Calculated properties

crystal & space group & theory & intensity reflection coefficient at 450 nm [%] & intensity reflection coefficient at 550 nm [%] & intensity reflection coefficient at 633 nm [%] & intensity reflection coefficient at 650 nm [%] \\
\hline
GaAg$_3$La$_2$ & Pmm2 & DFT-r2SCAN & 48 & 60 & 61 & 61 \\
HfBi2 & I4/mcm & r²SCAN+rVV10 & 56 & 59 & 56 & 55 \\
AlGa$_6$ & P4/nbm & DFT-r2SCAN & 85 & 85 & 85 & 85 \\
Sc$_5$GeBi$_4$ & I4/m & r²SCAN+rVV10 & 46 & 43 & 42 & 42 \\